DFT results

## Cu₂SiSe₃ (Cc, no. 9), evaluated at temperature T = 300 K
r2SCAN results
wavenumber below which vibrational modes carry 50% of the heat current: 28 cm⁻¹
wavenumber below which vibrational modes carry 90% of the heat current: 52 cm⁻¹

## Sr₂NdSbO₆ (P2₁/c, no. 14), evaluated at temperature T = 600 K
r2SCAN results
wavenumber below which vibrational modes carry 50% of the heat current: 56 cm⁻¹
wavenumber below which vibrational modes carry 90% of the heat current: 248 cm⁻¹

## Ca₂TaMoO₆ (P2₁/c, no. 14), evaluated at temperature T = 300 K
r2SCAN+U results
wavenumber below which vibrational modes carry 50% of the heat current: 68 cm⁻¹
wavenumber below which vibrational modes carry 90% of the heat current: 219 cm⁻¹

## cubic ZnTe, evaluated at temperature T = 600 K
r2SCAN+rVV10 results
wavenumber below which vibrational modes carry 50% of the heat current: 33 cm⁻¹
wavenumber below which vibrational modes carry 90% of the heat current: 79 cm⁻¹